La$_3$Ni$_4$ (space group Cmcm); DFT (r2SCAN); nearest neighbours (Ni–Ni) 2.47 Å; nearest neighbours (La–Ni) 2.72 Å
Ba$_2$Zr$_7$O$_{16}$ (space group R$\bar{3}$), (11$\bar{2}$3) surface; DFT (r2SCAN); surface energy 0.84 J/m²
MgCdZn$_2$Te$_4$ (space group I$\bar{4}$2m), hole carriers; r2SCAN+SOC; Seebeck coefficient at 600 K (doping 1e+18 per cm³) 581 μV/K; Seebeck coefficient at 600 K (doping 1e+19 per cm³) 384 μV/K; Seebeck coefficient at 600 K (doping 1e+20 per cm³) 199 μV/K; Seebeck coefficient at 600 K (doping 1e+21 per cm³) 70 μV/K
ScOBr on SnSe; r2SCAN+rVV10 with HSE06 band edges (remark: this method failed a lab check: barrier for holes); hole barrier from the lower sheet into the upper 3.44 eV